DFT results

Within DFT-r2SCAN, Au6InSb in P4/mmm is found to have an imaginary part of the interband dielectric function at 0.5 eV of 111, an imaginary part of the interband dielectric function at 0.75 eV of 70, an imaginary part of the interband dielectric function at 1 eV of 49, an imaginary part of the interband dielectric function at 1.25 eV of 40, an imaginary part of the interband dielectric function at 1.5 eV of 33 and an imaginary part of the interband dielectric function at 2 eV of 17.

Within DFT-r2SCAN, Y3FeSi3 in C2/m is found to have a shortest Fe–Si distance of 2.39 Å, a Si–Si nearest-neighbor distance of 2.51 Å and a shortest Y–Si distance of 2.91 Å.

Within r²SCAN with HSE06 band edges, an Al substitutional on Zn in indium gallium zinc oxide (ZnInGaO4) in R3m (under the most favorable growth conditions for the defect) (remark: further charges may be stable) is found to have a formation energy in the +1 charge state with the Fermi level at the valence band maximum of -2.79 eV.

Within DFT-r2SCAN, Zr2Mn3Ir in R-3m is found to have a zz component of the Zr electric-field-gradient tensor in its principal axis system of -2.06 ×10²¹ V/m², a ηQ(Zr) of 0.15, a Zr NQCC (absolute value) of 8.76 MHz, a max. NQR freq. (Zr) of 2.62 MHz, a zz component of the Mn electric-field-gradient tensor in its principal axis system of -3.61 ×10²¹ V/m² and a ηQ(Mn) of 0.36.

CuMg14FeO16 in Pmmm was studied in r²SCAN+U, where its saturation magnetic polarisation Js equals 0.14 T and its spin polarisation P(EF) equals 20 %.

MgB12C2 in Imma was studied in DFT-r2SCAN, where its ω_max equals 1246 1/cm, its average phonon frequency ⟨ω⟩ equals 716 1/cm, its Debye temperature from the mean lattice vibrational frequency equals 1373 K, its widest gap in the phonon density of states equals 155 1/cm, its zero-point energy correction equals 133.1 meV/atom and its constant-volume specific heat capacity at 298 K equals 0.903 J g⁻¹ K⁻¹.

N-type conduction in MgTa2N4 in Cmcm was studied in r²SCAN + spin-orbit coupling (remark: The undoped crystal's own electrons and holes change the coefficient by 10 μV/K or more up to 10¹⁸ per cm³ at 900 K, and the second set's often at heavier doping and lower temperature too. Those values hang on the gap, and on giving electrons and holes the same relaxation time. r2SCAN usually makes a gap too narrow. HSE06 gives these bands a gap of 1.29 eV), where its maximum PF/τ at 300 K equals 5.2 ×10¹⁰ W/(m K² s), its maximum PF/τ at 600 K equals 15 ×10¹⁰ W/(m K² s) and its maximum PF/τ at 900 K equals 28 ×10¹⁰ W/(m K² s).

HfFeIrAl in F-43m (at a temperature of 600 K) was studied in DFT-r2SCAN, where its κ_lat equals 12 W m-1 K-1, its κL (isotopically pure) equals 12 W m-1 K-1, its κL at 100 nm grain size equals 7.2 W m-1 K-1, its lattice contribution to the thermal diffusivity equals 4.2 mm²/s, its ρc_v equals 2.79 MJ/(m³ K) and its heat-capacity-weighted mean anharmonic linewidth relative to frequency (%) equals 0.68.

Within DFT-HSE06, CdF2·H2O in Cmc21 is found to have a calculated minimum vertical gap between the valence and conduction bands of 5.55 eV and a calculated band gap in the presence of spin-orbit coupling of 5.33 eV.

The (010) surface of MgZn3S4 in Cm (5.8 Å film) was studied in HISS, where its surface EA equals 2.8 eV.

Within DFT (LDA), LuCoH6 in R-3m (remark: without LO-TO splitting) is found to have a top zone-centre optical mode of 2038 1/cm.

Sc4Cu2ZnGa in R-3m was studied in DFT-r2SCAN, where its g(EF) equals 0.63 per eV per atom.

BaFeZnAs2 in P4/nmm was studied in DFT-r2SCAN, where its shear modulus equals 32 GPa and its Young's modulus (Y) equals 80 GPa.

krauskopfite (BaSi2O4(OH)2·2H2O) was studied in DFT-r2SCAN, where its electron effective mass along [101] equals 0.47 m_0, its electron effective mass along [010] equals 0.47 m_0 and its me* (3° from [10−1]) equals 0.49 m_0.

Within DFT-r2SCAN, HfFeIr4Zn2 in P4/mmm is found to have a reflectivity (450 nm) of 54 %, a reflectivity (550 nm) of 54 %, a reflectivity (633 nm) of 54 % and a reflectivity (650 nm) of 55 %.

Within DFT-r2SCAN, antimony-121 Mössbauer spectra of Zn2Sb in C2/m is found to have a δ(Sb) relative to InSb of -2.21 mm/s, an eQV_zz(Sb) of -7.33 mm/s, a zz component of the Sb electric-field-gradient tensor in its principal axis system of 16.7 ×10²¹ V/m² and a ηQ(Sb) of 0.79.

Electrons in BaBiO2I in Cmcm was studied in r²SCAN + spin-orbit coupling, where its maximum PF/τ at 300 K equals 10 ×10¹⁰ W/(m K² s), its maximum PF/τ at 600 K equals 21 ×10¹⁰ W/(m K² s) and its maximum PF/τ at 900 K equals 30 ×10¹⁰ W/(m K² s).

Within DFT-r2SCAN, Nb2RuNi in P4/mmm (on the lattice of W2RuNi) is found to have a lowest zone-center optical phonon frequency (negative if imaginary) of 130.8 1/cm.

Within r²SCAN+rVV10, amorphous SnO2-ZnO-Al2O3-Ga2O3 (34.3 mol% ZnO, 10.7 mol% Al2O3 and 7.7 mol% Ga2O3, balance SnO2) (remark: a learned potential made the glass) is found to have a ⟨Z*⟩ of Al of 2.92 e, a ⟨Z*⟩ of Ga of 2.98 e, a ⟨Z*⟩ of O of -2.01 e, a ⟨Z*⟩ of Sn of 3.98 e and a ⟨Z*⟩ of Zn of 2.17 e.

C on O's site in amorphous LaAlO3 (mean over sites) was studied in DFT-r2SCAN (remark: the same calculation in HSE06 failed its lab check; a learned potential made the glass), where its (+2/+1) thermodynamic transition level above the valence band edge equals 2.02 eV, its (+1/0) thermodynamic transition level above the valence band edge equals 2.88 eV, its (0/-1) thermodynamic transition level above the valence band edge equals 2.53 eV, its (-1/-2) thermodynamic transition level above the valence band edge equals 3.01 eV, its (+1/-1) thermodynamic transition level above the valence band edge equals 2.71 eV and its (0/-2) thermodynamic transition level above the valence band edge equals 2.77 eV.

Within DFT-r2SCAN, Hf3Fe4Ge4 in Immm is found to have a maximum sphere-projected spin moment of 2.39 Bohr magnetons, a splitting between spin-up and spin-down bands averaged over the top 1 eV of filled states of 0.072 eV, a mean spin-splitting energy over the first 1 eV of the unoccupied bands of 0.086 eV, a max. current spin polarization P_max of 25 % and an energy change from the most favourable altermagnetic order to the most favourable competing order of 12 meV per magnetic atom.

Within DFT-r2SCAN, CuInZrSe3 in Cmcm is found to have a maximum polar-mode LO frequency ωLO of 244 1/cm.

Within DFT-r2SCAN, Sr3La2Sb4 in P41 is found to have an average volume per atom of 35 Å^3/atom.

BaGaNbO5 in C2/c was studied in DFT-r2SCAN (remark: elastically unstable), where its single-crystal elastic constant C11 equals 185 GPa, its single-crystal elastic constant C12 equals 72.7 GPa, its single-crystal elastic constant C13 equals 85.0 GPa, its single-crystal elastic constant C22 equals 248 GPa, its single-crystal elastic constant C23 equals 90.4 GPa and its single-crystal elastic constant C33 equals 231 GPa.